DFT results

When rhombohedral N4Nb2TaV in R3m is calculated with SCAN, the volume of the unit cell (hexagonal axes) is 248.5 Å³ and the number of atoms in the cell is 24.
When hexagonal BNb2P in P63/mmc is calculated with r2SCAN, the unit cell volume (Z = 2) is 113.4 Å³ and the volume per atom is 14.17 Å³.
We ran r2SCAN on Nb3C in Pnma and found that its unit cell volume is 233.3 Å³, its number of formula units Z is 4 and its volume per atom is 14.58 Å³.
When orthorhombic F6PuRbZn in Imma is calculated with r2SCAN, the unit cell volume (36 atoms) is 586.1 Å³.
When NiMn2S4 in Fd-3m is calculated with r2SCAN, the unit cell volume is 943.6 Å³, the number of formula units Z is 8 and the volume per atom is 16.85 Å³.
When orthorhombic Ga6Ti3V2 in Pmmn is calculated with r2SCAN, the unit cell volume is 340.1 Å³, the number of formula units Z is 2 and the volume per atom is 15.46 Å³.
We ran r²SCAN+SOC on tetragonal Cu3Hg5 in P4/mmm and found that its conventional cell volume is 142.8 Å³ and its number of atoms in the cell is 8.
When MgBeSi in P-6m2 is calculated with PBEsol, the conventional cell volume (Z = 1) is 45.69 Å³.
When Sr8RhPa3F44 in P1 is calculated with r2SCAN, the volume of the unit cell (Z = 1) is 897.7 Å³.
We ran rVV10 on rhombohedral S8TiZr3 in R-3m and found that its cell volume V (hexagonal axes) is 820.9 Å³, its number of atoms in the cell is 36 and its volume per atom is 22.80 Å³.
When double perovskite AlCa2O6Ta is calculated with r2SCAN, the unit cell volume is 221.2 Å³, the number of formula units Z is 2 and the volume per atom is 11.06 Å³.
When Au2AsPSe8 in P1 is calculated with r²SCAN+D3(BJ), the unit cell volume (12 atoms) is 347.4 Å³ and the volume per atom is 28.95 Å³.